We ran HSEsol on SrZnI4 (I41/a) and found that its formation energy from the elements is -1.27 eV/atom.
When RbCuBr4 (C2/c) is calculated with DFT-HSE06, the computed lowest direct bandgap is 1.45 eV.
We ran DFT-r2SCAN on HfTcSb (I4/mmm) and found that its net magnetic moment μ is 0.00 Bohr magnetons per atom.
We ran r2SCAN+rVV10 on CsAuF4 (I4/mcm) and found that its calculated density is 5.49 g cm⁻³, its energy above the lowest-energy combination of other phases is 30 meV per atom and its E_coh per atom is 3.32 eV/atom.